First-principles data

crystal; space group; system; functional; remark; result
NbNi3 in contact with InAs (001); -; -; r2SCAN with HSE06 band edges; this method failed its lab check; "electron barrier -0.26 eV; hole barrier 0.51 eV"
Rb2ZnH4; Pnma; holes; r2SCAN + SOC; -; "highest power factor over relaxation time (300 K) 10 ×10¹⁰ W/(m K² s); highest power factor over relaxation time (600 K) 14 ×10¹⁰ W/(m K² s); highest power factor over relaxation time (900 K) 15 ×10¹⁰ W/(m K² s)"
C2H4N8O2Rb2; P2_1/c; -; hybrid DFT (HSE06); -; "calculated least direct gap 5.69 eV; calculated band gap with spin-orbit coupling 5.34 eV"
BaLuPd2Ga2; P-3m1; -; PET-MAD-S 1.6 (machine-learned potential); -; formation energy -0.82 eV per atom
Nb2Mo3(10-11) surface; R-3m; 11.2-Å-thick slab; DFT (PBEsol); -; density of states within about 0.2 eV of the Fermi level 0.833 states/eV per atom
Cu2FeAsO6; P1; -; r2SCAN+U; -; "energy above hull 99 meV/atom; density 5.97 g/cm³"
Ag3BO3; R-3c; n-type conduction; HSE06 + SOC; -; "highest power factor over relaxation time (300 K) 3.2 ×10¹⁰ W/(m K² s); highest power factor over relaxation time (600 K) 8.7 ×10¹⁰ W/(m K² s); highest power factor over relaxation time (900 K) 16 ×10¹⁰ W/(m K² s)"
SnPb2SSe2; P-3m1; -; MACE-MPA-0 (machine-learned potential); -; formation energy -0.52 eV per atom
USb2O6; C2/m; hole transport; r2SCAN + SOC; The undoped crystal's own electrons and holes change the coefficient by 10 μV/K or more up to 10¹⁸ per cm³ at 900 K, and the second set's often at heavier doping and lower temperature too. Those values hang on the gap, and on giving electrons and holes the same relaxation time. r2SCAN usually makes a gap too narrow. HSE06 gives these bands a gap of 2.43 eV; "Seebeck coefficient at 300 K (doping 1e+18 per cm³) 502 μV/K; Seebeck coefficient at 300 K (doping 1e+19 per cm³) 306 μV/K; Seebeck coefficient at 300 K (doping 1e+20 per cm³) 131 μV/K; Seebeck coefficient at 300 K (doping 1e+21 per cm³) 36 μV/K"
VO2(M1); P21/c; -; constrained RPA (on r2SCAN's bands without spin); -; "Hund's coupling J in the frontier d bands by constrained RPA 0.44 eV; ratio of the cost of moving an electron between two ions to its orbitals' spread by hopping 1.07; ratio U/W of the frontier d bands by constrained RPA 0.59; repulsion U in the frontier d bands by constrained RPA 3.5 eV"
Sr6Sc2Al4O15(100) surface; C2; O-terminated, with O and SrScO beneath, from the bulk band edges; DFT (r2SCAN); -; surface ionization energy 6.30 eV
ordered TiNiCuIn0.5Al0.5; P-4m2; V_Ti^0 (14-fold site), supercell size: 32 atoms; SG4; -; density of states within about 0.4 eV of the Fermi level 0.567 states/eV per atom
YRh(BO3)2; R32; -; DFT (r2SCAN); -; "share of the positive part of the expansion at 300 K that modes with a negative Grüneisen parameter cancel, by r2SCAN 20 %; mean linear thermal expansion at 300 K in the full quasi-harmonic approximation by r2SCAN 3.2 10⁻⁶/K"
wurtzite-stannite Cu2HgGeS4; -; small hole polaron; DFT (r2SCAN); no self-trapped carrier was found; trapping energy 0.00 eV
BaCaGe; P4/nmm; at a temperature of 300 K; DFT (r2SCAN); -; "cubic forces at classical thermal displacements percent of harmonic 18; four phonon percent of heat carrying phonons scattering 17; tunnelling percent of conductivity 5"
Au5Zn5Al2; R-3m; -; DFT (r2SCAN); -; "colour CIELAB (L*) 89; colour CIELAB (a*) 0.00; colour CIELAB (b*) 0.00; colour CIELAB (C*) 0.00"
C10H16ClNO4; P21/m; -; r2SCAN+rVV10; -; "electrons per atom (filled shells, N 2p) 3.9; band centre from the valence band top (filled shells, N 2p) -7.86 eV; electrons per atom (filled shells, Cl 3p) 1.4; band centre from the valence band top (filled shells, Cl 3p) -7.78 eV"
Sr2Rh4Ge3Sb; P-4m2; -; DFT (r2SCAN); -; bulk modulus 113 GPa
K3Sb2Cl9; P-3m1; -; r2SCAN+rVV10; -; mean electron effective mass 0.73 electron masses
RbAsIF3; P-1; -; DFT (r2SCAN); -; "field gradient Vzz (Rb) -1.54 ×10²¹ V/m²; field gradient's asymmetry (Rb) 0.77; quadrupole coupling size (Rb) 4.97 MHz; highest NQR line (Rb) 2.72 MHz; field gradient Vzz (As) -23.0 ×10²¹ V/m²; field gradient's asymmetry (As) 0.11"
ZrF4·3H2O; P21/c; -; r2SCAN+rVV10; -; mean electron effective mass 8.80 electron masses
ordered SiTe0.5Se1.5; Cm; -; r2SCAN+rVV10; -; "percent change of axes for 1 percent of volume (a) 0.42; percent change of axes for 1 percent of volume (b) 0.10; percent change of axes for 1 percent of volume (c) 0.50"
C19H11BrN2O3; P-1; -; r2SCAN+rVV10; -; "nearest neighbours (H–N) 1.02 Å; nearest neighbours (C–H) 1.08 Å; nearest neighbours (C–N) 1.16 Å; nearest neighbours (C–O) 1.22 Å; nearest neighbours (C–C) 1.36 Å; nearest neighbours (C–Br) 1.91 Å"
La2TcO5; I4/m; -; DFT (r2SCAN); -; "electrons per atom (filled shells, La 5d) 1.1; band centre from the valence band top (filled shells, La 5d) -3.20 eV; electrons per atom (filled shells, La 4f) 0.2; band centre from the valence band top (filled shells, La 4f) -2.10 eV; electrons per atom (filled shells, Tc 4d) 4.9; band centre from the valence band top (filled shells, Tc 4d) -4.07 eV"